r²SCAN+rVV10 gives IrCs2Cl5F [No. 107] a minimum iridium–fluorine bond distance d_min of 1.95 Å, a minimum iridium–chlorine bond distance d_min of 2.30 Å and a minimum cesium–chlorine bond distance d_min of 3.54 Å.
r2SCAN gives diaspore (aluminium oxide hydroxide) (600 K) a κph of 13 W/(m K), an isotope-pure lattice thermal conductivity (LTC) of 13 W/(m K), a lattice thermal conductivity at a crystallite size of 100 nm of 11 W/(m K), a lattice thermal diffusivity αL of 2.9 mm²/s, an isochoric heat capacity Cv of 4.32 MJ/(m³ K) and a heat-capacity-weighted anharmonic phonon linewidth as a percentage of frequency of 2.2.